Computed values

With DFT (PBEsol), we obtain for Hf4FeZn (space group P4/mmm) a volume of the conventional unit cell (6 atoms) of 107.8 Å³.

Calculations on VZrC (space group I-42d) with r2SCAN+SOC yield a unit cell volume of 335.3 Å³ and a number of formula units Z of 8.

Calculations on RuSrSi (space group P4/nmm) with DFT (PBEsol) yield a cell volume (Z = 2) of 136.0 Å³.

Calculations on Ge (space group P43212) with PET-OMAD-S (machine-learned potential) yield a volume of the conventional unit cell (12 atoms) of 242.9 Å³.

With DFT (PBEsol), we obtain for RhLa2CaBa (space group P4/mmm) a unit cell volume of 182.9 Å³ and a number of formula units Z of 1.

Calculations on Hg4Au3AgSe3S (space group P1) with PET-MAD-S 1.6 (machine-learned potential) yield a unit cell volume (Z = 1) of 316.6 Å³ and a volume per atom of 26.38 Å³.

With r2SCAN meta-GGA, we obtain for PbGeSi10 (space group Cm) a volume of the unit cell of 518.5 Å³ and a number of formula units Z of 2.

With SevenNet-l3i5 (machine-learned potential), we obtain for WVO5 (space group Pmma) a unit cell volume (Z = 2) of 171.5 Å³.

Calculations on PdLaKO3 (space group C2/m) with r2SCAN meta-GGA yield a conventional cell volume of 384.0 Å³ and a number of atoms in the cell of 24.

Calculations on Zn2HgTe3 (space group Cc) with HSE06 hybrid DFT yield a cell volume V of 742.6 Å³ and a number of formula units Z of 4.

With r2SCAN meta-GGA, we obtain for Sr2La2CoFeO8 (space group Cmmm) a volume of the unit cell (28 atoms) of 365.4 Å³.

Calculations on InNaRb2I4 (space group P2/m) with PET-MAD-S 1.6 (machine-learned potential) yield a cell volume V (8 atoms) of 347.5 Å³.

Calculations on Al2BP2As (space group P3m1) with PET-MAD-S 1.6+D3(BJ) (machine-learned potential) yield a unit cell volume (6 atoms) of 108.5 Å³ and a volume per atom of 18.09 Å³.

Calculations on Li5PS (space group P4/mmm) with r2SCAN meta-GGA yield a unit cell volume (7 atoms) of 98.03 Å³.

With r2SCAN meta-GGA, we obtain for rock salt FeO a unit cell volume (8 atoms) of 77.52 Å³.

Calculations on Sn3BiLa2O6Br3 (space group Cm) with HSE06 hybrid DFT yield a cell volume V of 598.5 Å³, a number of atoms in the cell of 30 and a volume per atom of 19.95 Å³.

Calculations on Sc3Ga5O12 (space group Ia-3d) with r2SCANh yield a cell volume V of 1693 Å³ and a number of formula units Z of 8.

Calculations on Ba4Cl3FAt4 (space group I-42m) with rVV10 yield a volume of the conventional unit cell of 855.2 Å³ and a number of atoms in the cell of 24.

Calculations on InSiTe3 (space group C2/m) with rev-vdW-DF2 yield a unit cell volume (20 atoms) of 634.1 Å³.

Calculations on mu-Ni7Ta6 with DFT (PBEsol) yield a volume of the unit cell (hexagonal axes, 39 atoms) of 523.6 Å³.

With PET-OMat-S (machine-learned potential), we obtain for GaHg2CsTe4 (space group I222) a cell volume V of 676.4 Å³, a number of atoms in the cell of 16 and a volume per atom of 42.28 Å³.

Calculations on AlScGeO (space group R-3m) with r2SCAN meta-GGA yield a volume of the unit cell (hexagonal axes, Z = 6) of 389.4 Å³ and a volume per atom of 16.23 Å³.

With HSE06 hybrid DFT, we obtain for TiGeTe (space group P4/nmm) a volume of the conventional unit cell (Z = 2) of 114.2 Å³.

Calculations on AgI (space group Pmmn) with r2SCAN meta-GGA yield a cell volume V of 414.1 Å³, a number of atoms in the cell of 12 and a volume per atom of 34.51 Å³.

With HSE06 hybrid DFT, we obtain for WScN3 (space group C2/m) a unit-cell volume (20 atoms) of 256.7 Å³.

With r2SCAN+D3(BJ), we obtain for AlLuMgO4 (space group Imma) a volume of the unit cell of 319.3 Å³ and a number of formula units Z of 4.

With r2SCAN+rVV10, we obtain for GdOBr (space group P4/nmm) a unit cell volume of 122.0 Å³ and a number of formula units Z of 2.

With HSE06 hybrid DFT, we obtain for W5Sc (space group P2/m) a conventional cell volume of 97.98 Å³ and a number of formula units Z of 1.

Calculations on Lu2NO (space group R-3m) with SevenNet-l3i5 (machine-learned potential) yield a volume of the unit cell (hexagonal axes) of 155.4 Å³ and a number of formula units Z of 3.

With SCAN+rVV10, we obtain for NaKH4N2 (space group Pm) (remark: doubtful: the cell isn't fully relaxed) a conventional cell volume of 93.14 Å³, a number of formula units Z of 1 and a volume per atom of 11.64 Å³.

With r2SCAN+rVV10, we obtain for LuBiB15C11N15H26Te3 (space group P1) a cell volume (Z = 1) of 731.5 Å³ and a volume per atom of 10.16 Å³.

With MACE-MPA-0 (machine-learned potential), we obtain for PtIr3 (space group Pm-3m) a unit-cell volume of 58.34 Å³ and a number of formula units Z of 1.